Calculated properties

CaBi<sub>6</sub>V<sub>4</sub>O<sub>20</sub> [#2], v<sub>Bi</sub> center, 2i site at (0.35, 0.13, 0.52), under the growth conditions most favorable for the defect by r2SCAN with HSE06 band edges -> defect formation energy at the valence band maximum (q = +2) 2.19 eV, defect formation energy at the valence band maximum (q = 0) 5.05 eV, defect formation energy at the valence band maximum (q = -1) 6.12 eV, defect formation energy at the valence band maximum (q = -3) 7.70 eV